Re2Os2P [P63/mmc] was studied in DFT (PBE), where its magnetic moment per atom equals 0.00 Bohr magnetons per atom.
Within r2SCAN meta-GGA, ScNi [Cmcm] is found to have a magnetic moment per atom of 0.00 Bohr magnetons per atom.
MnI2 [R-3m] was studied in r²SCAN+rVV10, where its magnetic moment per atom equals 0.00 Bohr magnetons per atom.
lithium borocarbide (LiBC) [P63/mmc] was studied in r²SCAN+rVV10, where its magnetic moment per atom equals 0.00 Bohr magnetons per atom.
NbFe2P2 [Pnma] was studied in r2SCAN meta-GGA, where its magnetic moment per atom equals 0.00 Bohr magnetons per atom.
LaYIr3Pt [R-3m] was studied in r2SCAN meta-GGA, where its magnetic moment per atom equals 0.00 Bohr magnetons per atom.
Within r²SCAN+rVV10, Lu2MgCd3 [Pmm2] is found to have a magnetic moment per atom of 0.00 Bohr magnetons per atom.
Within r²SCAN+rVV10, TlAl4As3S2 [P-4m2] is found to have a magnetic moment per atom of 0.00 Bohr magnetons per atom.
Within DFT (PBE), KFe2Ni4Se2 [P4/mmm] is found to have a magnetic moment per atom of 0.00 Bohr magnetons per atom.
Within DFT (PBE), Ta3V2B3 [P63/mcm] is found to have a magnetic moment per atom of 0.00 Bohr magnetons per atom.
Within r2SCAN meta-GGA, CeOs2 [Fd-3m] is found to have a magnetic moment per atom of 0.00 Bohr magnetons per atom.
Within r2SCAN meta-GGA, Hf2Ni2H [Amm2] is found to have a magnetic moment per atom of 0.00 Bohr magnetons per atom.
Within r²SCAN+rVV10, Ta3MoSiP3 [Pmm2] is found to have a magnetic moment per atom of 0.00 Bohr magnetons per atom.
Ca3GeO [C2221] was studied in HSE06 hybrid DFT, where its magnetic moment per atom equals 0.00 Bohr magnetons per atom.
NiP3O9 [P1] was studied in r2SCAN meta-GGA, where its magnetic moment per atom equals 0.08 Bohr magnetons per atom.
Ba2Sr2Hg [I4/mmm] was studied in DFT (PBEsol), where its magnetic moment per atom equals 0.00 Bohr magnetons per atom.
Within r²SCAN+rVV10, GeSb2Se4 [R-3m] is found to have a magnetic moment per atom of 0.00 Bohr magnetons per atom.
Within r²SCAN+rVV10, CuMnOF2 [P-1] is found to have a magnetic moment per atom of 0.80 Bohr magnetons per atom.
CaPt3Si2 [P6/mmm] was studied in r2SCAN meta-GGA, where its magnetic moment per atom equals 0.00 Bohr magnetons per atom.
Within r2SCAN meta-GGA, Na2SrNiF6 [P21/c] (remark: the magnetic order is undecided) is found to have a magnetic moment per atom of 0.20 Bohr magnetons per atom.
Within DFT-LDA, CaCl2 [Fd-3m] is found to have a magnetic moment per atom of 0.00 Bohr magnetons per atom.
boron trichloride (BCl3) [P63/m] was studied in r²SCAN+rVV10, where its magnetic moment per atom equals 0.00 Bohr magnetons per atom.
La2Th4Tc9Os3 [R-3m] was studied in DFT (PBE), where its magnetic moment per atom equals 0.00 Bohr magnetons per atom.
Within r2SCAN meta-GGA, AlB2-type calcium disilicide [P6/mmm] is found to have a magnetic moment per atom of 0.00 Bohr magnetons per atom.
Li2RhPb [F-43m] was studied in r2SCAN meta-GGA, where its magnetic moment per atom equals 0.00 Bohr magnetons per atom.
Eu5Nb4VO20 [I41/a] was studied in r2SCAN meta-GGA (remark: the magnetic order is undecided), where its magnetic moment per atom equals 1.00 Bohr magnetons per atom.
NaBa2O [Cmme] was studied in HSE06 hybrid DFT, where its magnetic moment per atom equals 0.00 Bohr magnetons per atom.
Mo3Si4 [I4/mmm] was studied in r2SCAN meta-GGA, where its magnetic moment per atom equals 0.00 Bohr magnetons per atom.
Within r2SCAN meta-GGA, LaTiGe [P4/nmm] is found to have a magnetic moment per atom of 0.00 Bohr magnetons per atom.
Hf3F11 [P1] was studied in r2SCAN meta-GGA, where its magnetic moment per atom equals 0.00 Bohr magnetons per atom.
(C4H7N)2(Br2) [C2/m] was studied in r²SCAN+D4, where its magnetic moment per atom equals 0.00 Bohr magnetons per atom.
Within r2SCAN meta-GGA, SrB2S4 [R-3] is found to have a magnetic moment per atom of 0.00 Bohr magnetons per atom.